| Formula | Space group | Functional | Result |
|---|---|---|---|
| Al2As4Sr3 | #15 | r2SCAN+rVV10 | electron effective mass along b 0.56 m_0; electron effective mass at 8° from the normal to the ab plane 0.57 m_0; electron effective mass in a direction tilted 8 degrees from the a axis 1.5 m_0 |
| ordered K0.5Na0.5HgBr3 | #148 | r2SCAN+rVV10 | m_n* parallel to the (001) plane 0.48 m_0; effective electron mass in the c direction 0.80 m_0 |
| Ba3SrMo4O16 | P1 | r²SCAN | conduction-band effective mass at 19° from [11−1] 2.4 m_0; conduction-band effective mass at 18° from [1−11] 2.5 m_0; conduction-band effective mass at 24° from [1−1−1] 36 m_0 |
| Cs2PbIBrCl2 | I4mm | r2SCAN+rVV10 | m_n* parallel to the (001) plane 0.29 m_0; effective electron mass in the c direction 2.7 m_0 |